First-principles data

TiGe (P63/mmc) | PET-OMAD-S (machine-learned potential) | unit cell volume: 83.72 Å³ | number of atoms in the cell: 4 | volume per atom: 20.93 Å³
Ba2ZrNbO6 (Fm-3m) | MACE-MPA-0 (machine-learned potential) | volume of the unit cell (40 atoms): 594.5 Å³ | volume per atom: 14.86 Å³
CTiO4 (I41/amd) | MACE-MPA-0 (machine-learned potential) | unit cell volume: 208.3 Å³ | number of formula units Z: 4 | volume per atom: 8.678 Å³
BaAg2SiS4 (I222) | DFT (r2SCAN) | volume of the conventional unit cell: 371.0 Å³ | number of atoms in the cell: 16 | volume per atom: 23.19 Å³
wurtzite InAs (P63mc) | DFT-PBEsol | unit-cell volume (4 atoms): 112.9 Å³
Sc4Al3N7 (R3m) | DFT (r2SCAN) | conventional cell volume (hexagonal axes): 421.7 Å³ | number of atoms in the cell: 42
KAlPoTe (I212121) | HSEsol | cell volume V (Z = 4): 587.7 Å³
MgRh2Bi (Fm-3m) | DFT (r2SCAN) | cell volume V (Z = 4): 270.6 Å³ | volume per atom: 16.91 Å³